DFT results

Crystal & Symmetry & System & Method & Remark & Result \\
\hline
Mg$_{4}$ZnS$_{3}$Se$_{2}$ & R3m, No. 160 & +1% equibiaxial strain in (0001), other strain components zero & rSCAN & - & calculated band gap 2.69 eV \\
Sr$_{2}$LaPtO$_{6}$ & P2$_{1}$/c, No. 14 & - & DFT-r2SCAN & - & unsigned quadrupole coupling constant (QCC) of La 23.3 MHz; highest-frequency La NQR line 4.86 MHz \\
Sc$_{3}$GaS & Pnma, No. 62 & - & DFT-r2SCAN & - & density of states at the Fermi level 0.51 per eV per atom \\
Zr$_{2}$S$_{3}$Te & P3m1, No. 156 & +1% equibiaxial strain in (0001), other strain components zero & LAK & - & electronic density of states near the Fermi level (within about 0.2 eV) 0.188 states/eV per atom \\
SrAg$_{8}$Ga$_{4}$ & I4/mmm, No. 139 & - & DFT-r2SCAN & - & formation energy per atom -0.07 eV/atom \\
MgRh$_{2}$PtB & P4/mmm, No. 123 & neutral Rh vacancy (VRh), 30-atom supercell, elemental reference states & DFT-PBEsol & - & defect formation energy 1.06 eV \\
LiIn2NbO6 & R3 & - & SevenNet-0+D3(BJ) (machine-learned potential) & - & lowest Γ-point phonon frequency excluding acoustic modes (imaginary reported as negative) 102.2 cm⁻¹ \\
monoclinic HfO$_{2}$ & P2$_{1}$/c, No. 14 & H–Mg complex (H$_{\mathrm{i}}$–Mg$_{\mathrm{Hf}}$) & PBE0 & the host may rearrange around Mg_Hf–H_i(+1) & (+/−) CTL above the VBM 1.40 eV \\
(103) y-Y$_{2}$Si$_{2}$O$_{7}$ surface & - & outermost layer SiO$_{2}$, subsurface Y$_{2}$O$_{3}$ & DFT-r2SCAN & - & surface energy per unit area 1.37 J/m^2 \\
MnInTaO$_{6}$ & P4$_{2}$nm, No. 102 & - & r²SCAN+U & - & hull distance 62 meV atom⁻¹; crystal density 7.35 g/cm³; heat of formation with spin-orbit effects included -2.369 eV/atom \\
YHfGa$_{6}$ & P4/mmm, No. 123 & - & DFT-r2SCAN & - & number of electrons in occupied 4p states per Ga atom 2.0; centroid of the occupied Ga 4p PDOS (E$_{F}$ = 0) -3.87 eV \\
Tb3CoGaS7 & P63 & - & DFT-r2SCAN & - & unsigned quadrupole coupling constant (QCC) of Ga 1.31 MHz; highest-frequency Ga NQR line 0.660 MHz \\
La$_{2}$CuAlS$_{5}$ & Cmc2$_{1}$, No. 36 & - & DFT-r2SCAN & - & Pugh's ratio B/G 1.93; longitudinal wave speed c$_{L}$ 5.16 km/s; speed of sound (transverse waves) 2.86 km/s; Debye velocity 3.18 km/s; Debye temperature θ$_{D}$ 342 K; κ$_{L}$,min 0.79 W/m-K \\
CaRh$_{2}$Sn$_{2}$ & P4/nmm, No. 129 & - & DFT-r2SCAN & - & L* 79; CIELAB red-green coordinate a* 0.00; b* coordinate in CIELAB colour space 9; CIELAB chroma 9 \\
C$_{36}$H$_{28}$CuN$_{2}$O$_{2}$ & P$\bar{1}$, No. 2 & - & r²SCAN+rVV10 & - & EFG tensor eigenvalue V$_{zz}$ for N -3.79 ×10²¹ V/m²; η of the EFG at N 0.94; unsigned quadrupole coupling constant (QCC) of N 1.87 MHz; highest-frequency N NQR line 1.85 MHz; EFG tensor eigenvalue V$_{zz}$ for Cu 2.65 ×10²¹ V/m²; η of the EFG at Cu 0.66 \\
Co$_{6}$Sn$_{5}$B$_{2}$ & P$\bar{6}$2m, No. 189 & - & DFT-r2SCAN & - & mean Bader basin volume V$_{Bader}$ of Co 12.2 Å^3; mean Bader basin volume V$_{Bader}$ of Sn 18.5 Å^3; mean Bader basin volume V$_{Bader}$ of B 7.4 Å^3 \\